NiBiSe (Pmn2$_{1}$, orthorhombic) was studied in HSE06, where its bulk modulus equals 91 GPa.